Task: estimate the r2SCAN result for Ag₆CuF₁₂ in R3̄, #148.
Answer: rigidity modulus 14.9 GPa, Young modulus 41.8 GPa, Poisson's ratio 0.40, mass per unit volume 5.79 g/cm^3, bulk modulus under hydrostatic loading 66.6 GPa and universal elastic anisotropy index 0.45

Q: What does r2SCAN+rVV10 give for Ruddlesden-Popper Sr3Fe2O6 in I4/mmm?
A: The rigidity modulus is 62 GPa and the Young modulus is 160 GPa.

Q: What does r2SCAN give for SiB₂S in I4̄2d, #122?
A: The rigidity modulus is 147 GPa and the Young modulus is 325 GPa.

Task: estimate the r2SCAN result for YNi₄CuSn₂ in R3̄m, #166.
Answer: rigidity modulus 38.2 GPa, Young modulus 104 GPa, Poisson's ratio 0.36, mass per unit volume 8.31 g/cm^3, bulk modulus under hydrostatic loading 114 GPa and universal elastic anisotropy index 1.1

Q: What does r2SCAN give for RbBaTa₂Nb₃O₉ in P4mm, #99?
A: The rigidity modulus is 122 GPa and the Young modulus is 303 GPa.

Q: What does r2SCAN give for Ca₂AuAl₇ in P4mm, #99?
A: The rigidity modulus is 44.6 GPa, the Young modulus is 111 GPa, the Poisson's ratio is 0.24, the mass per unit volume is 3.78 g/cm^3, the bulk modulus under hydrostatic loading is 70.6 GPa and the universal elastic anisotropy index is 0.21.

Task: estimate the r2SCAN+rVV10 result for matlockite-type SrClF in P4/nmm, #129.
Answer: rigidity modulus 29 GPa and Young modulus 76 GPa

Q: What does r2SCAN give for CaPt2Ga5 in Immm?
A: The rigidity modulus is 38.1 GPa, the Young modulus is 101 GPa, the Poisson's ratio is 0.32, the mass per unit volume is 8.90 g/cm^3, the bulk modulus under hydrostatic loading is 91.9 GPa and the universal elastic anisotropy index is 0.27.

Q: What does r2SCAN give for La12Ni7 in Im-3?
A: The rigidity modulus is 9 GPa and the Young modulus is 24 GPa.

Task: estimate the r2SCAN result for Pt3Sn5Ge in I-4m2.
Answer: rigidity modulus 26 GPa and Young modulus 73 GPa

Q: What does r2SCAN give for MnNiAs₆ in C2/m, #12?
A: The rigidity modulus is 59.9 GPa, the Young modulus is 134 GPa, the Poisson's ratio is 0.12, the mass per unit volume is 6.27 g/cm^3, the bulk modulus under hydrostatic loading is 58.6 GPa and the universal elastic anisotropy index is 0.09.

Task: estimate the r2SCAN result for AgAu₂Zn₂ in C2/m, #12.
Answer: rigidity modulus 29.1 GPa, Young modulus 80.9 GPa, Poisson's ratio 0.39, mass per unit volume 13.1 g/cm^3, bulk modulus under hydrostatic loading 123 GPa and universal elastic anisotropy index 2.3

Task: estimate the r2SCAN result for La₂Pt₆AlB in I4mm, #107.
Answer: rigidity modulus 52.1 GPa, Young modulus 140 GPa, Poisson's ratio 0.34, mass per unit volume 13.6 g/cm^3, bulk modulus under hydrostatic loading 150 GPa and universal elastic anisotropy index 0.00

Task: estimate the r2SCAN result for BaTl₃ in Cmcm, #63.
Answer: rigidity modulus 13.0 GPa, Young modulus 34.0 GPa, Poisson's ratio 0.31, mass per unit volume 9.44 g/cm^3, bulk modulus under hydrostatic loading 30.0 GPa and universal elastic anisotropy index 0.12

Task: estimate the r2SCAN result for luzonite Cu₃AsS₄.
Answer: rigidity modulus 36 GPa and Young modulus 94 GPa
As measured, Cu3AsS4 (phase not stated) has a shear modulus of 47.5 GPa (298 K, ultrasound) and a Young's modulus of 132 GPa (298 K).

Q: What does r2SCAN give for La₂NiSi₂ in C2/m, #12?
A: The rigidity modulus is 40.1 GPa, the Young modulus is 101 GPa, the Poisson's ratio is 0.27, the mass per unit volume is 5.81 g/cm^3, the bulk modulus under hydrostatic loading is 71.0 GPa and the universal elastic anisotropy index is 0.29.